DFT results

Task: estimate the PET-OMat-S (machine-learned potential) result for Nb3In [P4/mmm].
Answer: volume of the unit cell (Z = 1) 76.84 Å³